DFT results

r2SCAN+U run on MnMo2O4 (space group #227) finished: energy of the lowest non-altermagnetic order relative to the lowest altermagnetic order = -4.1 meV per magnetic atom